With r2SCAN, we obtain for the interface between largely disordered Hf3Pt and amorphous ZrO2 (remark: a learned potential made the glass) a work function of the parted electrode of 3.644 eV and a unrelaxed work of separation of 4.575 J/m².